According to a thermal average over PBEsol's bands (fitted to HSE06's), LiNbO3-type ZnSnO3 (R3c) has an electron conductivity mass m*_c from the HSE06 band structure of 0.245 m_e.